r2SCAN+U predicts that monoclinic CoFeGe2O6 (#15) (at 300 K) has a third- to second-order force ratio F3/F2 in percent at classical thermal displacements of 16, a percentage contribution of four-phonon processes to the scattering of heat-carrying phonons of 4 and a 100 × κC/(κP + κC) of 6.